{"formula": "Sc-Rh-Co compound Sc4RhCo3", "sg": "P4/mmm", "xc": "PBEsol+DMFT", "electronic heat capacity coefficient γ [mJ/(mol K²)]": 13.704}
{"formula": "La-Mg-Bi compound LaMgBi3", "sg": "Pbcm", "xc": "r²SCAN+rVV10", "energy above hull [meV/atom]": 48, "cohesive energy [eV/atom]": 3.33, "states at Fermi level [per eV per atom]": 0.46, "unenhanced Sommerfeld coefficient [mJ/(mol K²)]": 5.40, "density [g/cm³]": 8.75, "formation energy with spin-orbit coupling [eV/atom]": -0.585}
{"formula": "V-Rh-Ir compound V12Rh3Ir", "sg": "Pmmm", "xc": "r2SCAN", "energy above hull [meV/atom]": 1, "cohesive energy [eV/atom]": 5.38, "states at Fermi level [per eV per atom]": 0.50, "unenhanced Sommerfeld coefficient [mJ/(mol K²)]": 18.7, "density [g/cm³]": 8.62, "formation energy with spin-orbit coupling [eV/atom]": -0.417}
{"formula": "Ti-Rh compound Ti5Rh", "sg": "Cmcm", "xc": "r²SCAN, harmonic, at constant volume", "harmonic heat capacity at 298 K by r2SCAN [J/(mol K)]": 139.8}
{"formula": "ruthenium silicide (Ru5Si3)", "sg": "Pbam", "xc": "r2SCAN", "vibrational entropy (50 K) [J/(mol K)]": 13.6, "vibrational entropy (100 K) [J/(mol K)]": 56.8, "vibrational entropy (200 K) [J/(mol K)]": 147.2, "vibrational entropy (298 K) [J/(mol K)]": 214.4, "vibrational entropy (600 K) [J/(mol K)]": 345.6, "vibrational entropy (1000 K) [J/(mol K)]": 446.4}
{"formula": "W-Ni compound WNi3", "sg": "Pm-3n", "xc": "r2SCAN", "lowest optical phonon at the zone centre (negative if imaginary) [cm⁻¹]": 99.32, "mean linear thermal expansion coefficient at 300 K [10⁻⁶/K]": 8.967, "mean Grüneisen parameter at 300 K": 2.189, "heat capacity at constant pressure at 300 K [J/(mol K)]": 94.64, "entropy at 298.15 K [J/(mol K)]": 125.32}
{"formula": "nickel gallium phosphide (Ni5GaP)", "sg": "P4/mmm", "xc": "PBEsol+DMFT", "electronic heat capacity coefficient γ [mJ/(mol K²)]": 3.325}
{"formula": "ytterbium platinum germanide (Yb2PtGe6)", "sg": "Amm2", "xc": "r2SCAN", "energy above hull [meV/atom]": 112, "cohesive energy [eV/atom]": 4.14, "states at Fermi level [per eV per atom]": 0.62, "unenhanced Sommerfeld coefficient [mJ/(mol K²)]": 13.05, "density [g/cm³]": 8.94, "formation energy with spin-orbit coupling [eV/atom]": -0.478}